Simulation summary

Compound	Space group	Functional	Crystal density [g/cm³]	Energy relative to the most stable decomposition products [meV atom⁻¹]	Atomisation energy per atom [eV/atom]	Total DOS at the Fermi energy [per eV per atom]
Ba3Ni4Sb6 (barium nickel antimonide)	C2/m	PBE	6.56	29	3.72	0.54